First-principles data

- POFCl2 in No. 14, 8 GPa: evGW0@PBEsol calculated smallest direct gap 9.029 eV
- Mg4IrIn in No. 15: DFT-r2SCAN nearest neighbours (Mg–Ir) 2.65 Å, nearest neighbours (Mg–In) 2.96 Å
- Er2CdS4 in No. 227: rVV10 formation energy -1.74 eV per atom
- AlGeTe3 in No. 162: DFT-HSE06 calculated band gap 1.66 eV
- Cu8GeS6 in Pmn21: DFT-r2SCAN elastic constant (C44) 28.7 GPa, elastic constant (C55) 33.0 GPa, elastic constant (C66) 26.3 GPa
- BaAl2Te4 in No. 125, (100)-oriented surface, d_slab = 12.7 Å: DFT (LDA) (remark: doubtful: it includes the strain energy of another functional's geometry) surface energy 0.30 J/m²
- Ag2CdSiTe3Se in No. 8, p-type carriers: r2SCAN + spin-orbit coupling (remark: The undoped crystal's own electrons and holes change the coefficient by 10 μV/K or more up to 10¹⁸ per cm³ at 600 K and up to 10¹⁹ at 900 K, and the second set's often at heavier doping and lower temperature too. Those values hang on the gap, and on giving electrons and holes the same relaxation time. r2SCAN usually makes a gap too narrow. HSE06 gives these bands a gap of 1.01 eV) Seebeck coefficient at 900 K (doping 1e+18 per cm³) 24 μV/K, Seebeck coefficient at 900 K (doping 1e+19 per cm³) 460 μV/K, Seebeck coefficient at 900 K (doping 1e+20 per cm³) 296 μV/K, Seebeck coefficient at 900 K (doping 1e+21 per cm³) 129 μV/K
- C2H6N2O in P21/c: r2SCAN+rVV10 distance to the next valence band 0.00 eV
- KEuPSe4 in P21/m: r2SCAN+rVV10 quadrupole coupling size (Eu) 158 MHz, highest NQR line (Eu) 44.6 MHz, field gradient Vzz (P) 0.64 ×10²¹ V/m², field gradient's asymmetry (P) 0.75
- Ti2Ni2Cd in No. 127: G₀W₀@r2SCAN lifetime of electrons at 2 eV by G0W0 4.0 fs, inelastic mean free path of electrons at 2 eV by G0W0 0.6 nm, inelastic mean free path of electrons at 5 eV by G0W0 0.6 nm, lifetime of holes at 2 eV by G0W0 7.2 fs, inelastic mean free path of holes at 2 eV by G0W0 0.8 nm
- La2Co2Ga in No. 127: DFT-r2SCAN nearest neighbours (Co–Co) 2.21 Å, nearest neighbours (Co–Ga) 2.88 Å, nearest neighbours (La–Co) 2.97 Å
- La4N2Se2S in No. 12: DFT-r2SCAN rms displacement along one axis at 0 K (La) 0.036 Å, rms displacement along one axis at 0 K (N) 0.059 Å, rms displacement along one axis at 0 K (Se) 0.047 Å, rms displacement along one axis at 0 K (S) 0.052 Å
- Cd on SiGe(001): DFT-r2SCAN interface energy 0.65 J/m²
- C5H15NO7P2 in No. 2: r2SCAN+rVV10 shear modulus 9.7 GPa, Young's modulus 25.3 GPa, Poisson ratio 0.30, density 1.72 g/cm³, hydrostatic bulk modulus 20.8 GPa, universal anisotropy index 1.0
- Rb2VI3F in No. 71: DFT-HSE06 net magnetic moment 0.43 μB per atom
- Zr2Ir4P3 in No. 189: DFT-r2SCAN formation energy -1.05 eV per atom
- Ag2AuTe3 in No. 71: DFT-r2SCAN calculated band gap with spin-orbit coupling 0.00 eV
- HoNiSn in No. 189: DFT-r2SCAN interband ε2 (0.5 eV) 13, interband ε2 (0.75 eV) 8.6, interband ε2 (1 eV) 22, interband ε2 (1.25 eV) 41, interband ε2 (1.5 eV) 36, interband ε2 (2 eV) 23
- La5ZnSi2 in No. 140: DFT-r2SCAN nearest neighbours (Si–Si) 2.51 Å, nearest neighbours (La–Si) 3.16 Å, nearest neighbours (La–Zn) 3.31 Å
- Ni2PtAu in No. 129: DFT-r2SCAN sizes of spin moments (with spin-orbit coupling, Ni) 0.79 μB, sizes of spin moments (with spin-orbit coupling, Pt) 0.32 μB, net spin moment (with spin-orbit coupling) 1.75 μB per formula unit
- MoCu in No. 62: HISS density of states within about 0.4 eV of the Fermi level 0.448 states/eV per atom
- CsPdScCl6 in No. 149: r2SCAN+rVV10 shifted to the HSE06 gap onset of direct absorption at 1 per μm 3.51 eV, calculated onset above band gap 0.87 eV, onset of direct absorption at 10 per μm 3.64 eV, direct absorption at 589 nm 0.00 per μm, efficiency of an ideal solar cell 0.5 μm thick by direct absorption 0.9 %
- RbGdS2 in No. 166, (10-14)-oriented surface, S-terminated, with RbGd beneath: r2SCAN+rVV10 calculated gap at face 2.63 eV
- La2AgGaS5 in No. 36, p-type carriers: r2SCAN + spin-orbit coupling (remark: The undoped crystal's own electrons and holes change the coefficient by 10 μV/K or more up to 10¹⁸ per cm³ at 900 K, and the second set's often at heavier doping and lower temperature too. Those values hang on the gap, and on giving electrons and holes the same relaxation time. r2SCAN usually makes a gap too narrow. HSE06 gives these bands a gap of 2.11 eV) Seebeck coefficient at 600 K (doping 1e+18 per cm³) 794 μV/K, Seebeck coefficient at 600 K (doping 1e+19 per cm³) 596 μV/K, Seebeck coefficient at 600 K (doping 1e+20 per cm³) 398 μV/K, Seebeck coefficient at 600 K (doping 1e+21 per cm³) 204 μV/K
- BaPdIn2Sn in No. 107: DFT-r2SCAN (remark: metallic, and in good metals electrons carry most of the heat) bulk over shear modulus 2.29, longitudinal sound speed 3.52 km/s, transverse sound speed 1.85 km/s, mean sound speed 2.07 km/s, Debye temperature 205 K, minimum lattice thermal conductivity 0.45 W/(m K)
- FeCu3Ni3 in No. 107: DFT (LDA) formation energy 0.04 eV per atom
- amorphous Ge0.28As0.24Te0.48: a learned potential density 5.166 g/cm³, number density 31.243 atoms/nm³, mean coordination 2.886
- hafnium(IV) chloride in No. 13: r2SCAN+rVV10 bulk over shear modulus 1.64, longitudinal sound speed 2.50 km/s, transverse sound speed 1.45 km/s, mean sound speed 1.61 km/s, Debye temperature 160 K, minimum lattice thermal conductivity 0.34 W/(m K)
- KNaSO4 in No. 164, p-type carriers: HSE06 + spin-orbit coupling (remark: The holes are so heavy that they may hop rather than move in bands, which the calculation assumes) highest power factor over relaxation time (300 K) 21 ×10¹⁰ W/(m K² s), highest power factor over relaxation time (600 K) 23 ×10¹⁰ W/(m K² s), highest power factor over relaxation time (900 K) 22 ×10¹⁰ W/(m K² s)
- C15H17ClN2O in No. 2: r2SCAN+rVV10 electron mass (at 6° from a) 6.6 m_e, electron mass (at 8° from the normal to the ab plane) 27 m_e
- Ta2MoSe6 in C2/m: r2SCAN+rVV10 unscreened plasma energy of free electrons 1.68 eV, least unscreened plasma energy over polarisations 0.89 eV, lowest plasmon 21.01 eV, sunlight absorbed by an opaque piece 63 %, daylight through a 10 nm film 36 %, width of hyperbolic range 0.01 eV
- Li2FeSiO4 in Pmn21: r2SCAN+U calculated band gap 3.08 eV